formula	space group	theory	optical dielectric constant (real part, 633 nm)	imaginary relative permittivity (2nk) at 633 nm
cubic NbSnTiV	No. 216	DFT (r2SCAN)	13	20
tetragonal Ge$_3$La$_2$PRu$_4$	No. 99	DFT (r2SCAN)	8.0	15
monoclinic Ca$_2$Pd$_3$Sn$_2$	No. 12	DFT (r2SCAN)	-5.0	13
orthorhombic Ge$_4$Ni$_4$ScZr$_2$	No. 71	DFT (r2SCAN)	6.0	20
orthorhombic Ba$_2$InZn$_2$	No. 71	DFT (r2SCAN)	-6.0	15
orthorhombic OPtTi$_3$	No. 63	DFT (r2SCAN)	-2.4	25
CaRu2Ge2	I4/mmm	DFT (r2SCAN)	4.1	15
monoclinic Sr$_5$Zn$_4$	No. 12	DFT (r2SCAN)	-9.0	7.1
monoclinic Cu$_6$MgSr$_2$Zn	No. 12	DFT (r2SCAN)	-13	12
tetragonal PdZnZr$_2$	No. 123	DFT (r2SCAN)	-4.7	14
tetragonal AlAuPd$_6$	No. 123	DFT (r2SCAN)	-9.5	18
orthorhombic B$_4$HfTa$_3$	No. 25	DFT (r2SCAN)	1.2	21